First-principles data

| crystal | symmetry | case | method | remark | result |
|---|---|---|---|---|---|
| Zn4BeS5 | I-4m2 | holes | r2SCAN+SOC | - | peak τ-scaled power factor σS²/τ at 300 K 9.5 ×10¹⁰ W/(m K² s); peak τ-scaled power factor σS²/τ at 600 K 23 ×10¹⁰ W/(m K² s); peak τ-scaled power factor σS²/τ at 900 K 44 ×10¹⁰ W/(m K² s) |
| ordered MgTe0.75S0.25 | Pmn21 | holes | r2SCAN+SOC | - | peak τ-scaled power factor σS²/τ at 300 K 8.0 ×10¹⁰ W/(m K² s); peak τ-scaled power factor σS²/τ at 600 K 18 ×10¹⁰ W/(m K² s); peak τ-scaled power factor σS²/τ at 900 K 22 ×10¹⁰ W/(m K² s) |
| BiGaS3 | Ama2 | holes | HSE06+SOC | - | peak τ-scaled power factor σS²/τ at 300 K 14 ×10¹⁰ W/(m K² s); peak τ-scaled power factor σS²/τ at 600 K 26 ×10¹⁰ W/(m K² s); peak τ-scaled power factor σS²/τ at 900 K 36 ×10¹⁰ W/(m K² s) |
| half-Heusler HfIrBi | - | holes | r2SCAN+SOC | The undoped crystal's own electrons and holes change the coefficient by 10 μV/K or more up to 10¹⁹ per cm³ at 300 K, up to 10²⁰ at 600 K and up to 10²⁰ at 900 K, and the second set's often at heavier doping and lower temperature too. Those values, of which some even have their sign reversed, hang on the gap, and on giving electrons and holes the same relaxation time. HSE06 gives these bands no gap | maximum S²σ/τ at 300 K for abs(S) ≥ 100 μV/K 5.2 ×10¹⁰ W/(m K² s); maximum S²σ/τ at 600 K for abs(S) ≥ 100 μV/K 21 ×10¹⁰ W/(m K² s) |
| Ba3Sb2P | P-62m | electrons | HSE06+SOC | - | maximum S²σ/τ at 300 K for abs(S) ≥ 100 μV/K 15 ×10¹⁰ W/(m K² s) |
| Ba6Mg7H26 | Immm | holes | HSE06+SOC | - | peak τ-scaled power factor σS²/τ at 300 K 8.9 ×10¹⁰ W/(m K² s); peak τ-scaled power factor σS²/τ at 600 K 12 ×10¹⁰ W/(m K² s); peak τ-scaled power factor σS²/τ at 900 K 14 ×10¹⁰ W/(m K² s) |
| PbSb2O6-type strontium metaantimonate | P-31m | holes | r2SCAN+SOC | The holes are so heavy that they may hop rather than move in bands, which the calculation assumes | peak τ-scaled power factor σS²/τ at 300 K 17 ×10¹⁰ W/(m K² s); peak τ-scaled power factor σS²/τ at 600 K 22 ×10¹⁰ W/(m K² s); peak τ-scaled power factor σS²/τ at 900 K 23 ×10¹⁰ W/(m K² s) |
| elpasolite cesium sodium yttrium fluoride | Fm-3m | holes | r2SCAN+SOC | The holes are so heavy that they may hop rather than move in bands, which the calculation assumes | peak τ-scaled power factor σS²/τ at 300 K 16 ×10¹⁰ W/(m K² s); peak τ-scaled power factor σS²/τ at 600 K 18 ×10¹⁰ W/(m K² s); peak τ-scaled power factor σS²/τ at 900 K 17 ×10¹⁰ W/(m K² s) |